Calculated properties

cubic perovskite rubidium nickel trifluoride, at T = 300 K by r²SCAN+U => force from third-order IFCs as % of that from second-order IFCs at classical thermal displacements 25, four-phonon percentage of the total scattering rate of heat-carrying phonons 10, Wigner coherence term as a percentage of total κL 5
NdFe2Ge2 (I4/mmm) by r²SCAN => resistivity × MFP, worst axis 19.5 ×10⁻¹⁶ Ω m², spin polarization P of the electric current 62 %